Computed values

crystal & symmetry & case & functional & remark & result \\
\hline
RuPSe & P21/c & - & HSE06 & - & theoretical bandgap energy 2.03 eV \\
BiPtS3 & C2/m & - & r2SCAN+rVV10 & - & theoretical bandgap energy 0.67 eV \\
V2Al & Cmcm & biaxially strained by +3% in the (010) plane & r2SCAN & - & mean atomic volume 14.1 Å³ per atom \\
LaYbO3 & Pnma & at T = 300 K & r2SCAN & - & intragrain lattice thermal conductivity along a for a grain size of 100 nm 2.0 W m-1 K-1; intragranular κ_lat along the b axis (grain size 100 nm) 2.0 W m-1 K-1; intragrain lattice thermal conductivity along c for a grain size of 100 nm 2.1 W m-1 K-1 \\
K2TiO3 & Cmcm & - & r2SCAN & - & phonon contribution to the Helmholtz free energy (T = 50 K) 55 meV atom⁻¹; phonon contribution to the Helmholtz free energy (T = 100 K) 53 meV atom⁻¹; phonon contribution to the Helmholtz free energy (T = 200 K) 39 meV atom⁻¹; phonon contribution to the Helmholtz free energy (T = 298 K) 17 meV atom⁻¹; phonon contribution to the Helmholtz free energy (T = 600 K) -88 meV atom⁻¹; phonon contribution to the Helmholtz free energy (T = 1000 K) -283 meV atom⁻¹ \\
a-Al2HfO5 & - & Cr_Al center & HSE06 & this method failed its lab check; a learned potential made the glass & SD of the (+2/+1) level above E_V over sites 0.32 eV; SD of the (+1/0) level above E_V over sites 0.36 eV; SD of the (0/-1) level above E_V over sites 0.22 eV \\
spinel-type K2Cd(CN)4 & - & - & r2SCAN & - & isotropic modulus of rigidity 2.94 GPa; isotropic Young's modulus 8.33 GPa; aggregate Poisson's ratio 0.417; C11 21.9 GPa; C12 14.3 GPa; C13 14.3 GPa \\
CaIn2O4 & Cmcm & at T = 300 K & r2SCAN & - & intragrain lattice thermal conductivity along a for a grain size of 100 nm 7.0 W m-1 K-1; intragranular κ_lat along the b axis (grain size 100 nm) 4.1 W m-1 K-1; intragrain lattice thermal conductivity along c for a grain size of 100 nm 3.9 W m-1 K-1 \\
Zr2PdPt & Pmn21 & - & r2SCAN & - & CIELAB lightness L* 76; CIE 1976 a* coordinate 1; yellowness (b*) 7; CIE 1976 a,b chroma 7 \\
ordered In0.75Ga0.25Sb(210) surface & P-43m & outermost layer Sb, subsurface 2 In, from the bulk band edges & HSE06 & - & VBM depth below vacuum 4.42 eV \\
iron-hafnium-boron amorphous alloy (57 at.% Fe, 13 at.% Hf and 30 at.% B) & - & - & r2SCAN & a learned potential made the glass & density 8.754 g/cc; formation energy per atom (E_form) -0.085 eV/atom \\
AgAuO2 & P21/c & holes & r2SCAN + SOC & The undoped crystal's own electrons and holes change the coefficient by 10 μV/K or more up to 10¹⁹ per cm³ at 900 K, and the second set's often at heavier doping and lower temperature too. Those values, of which some even have their sign reversed, hang on the gap, and on giving electrons and holes the same relaxation time. r2SCAN usually makes a gap too narrow. HSE06 gives these bands a gap of 1.85 eV & S (300 K, doping 1e+18 cm⁻³) 535 μV/K; S (300 K, doping 1e+19 cm⁻³) 339 μV/K; S (300 K, doping 1e+20 cm⁻³) 163 μV/K; S (300 K, doping 1e+21 cm⁻³) 84 μV/K \\